At the DFT (r2SCAN) level, GaMgLi2 (space group #129) shows a 633 nm reflectivity contrast between light polarizations of 7 points.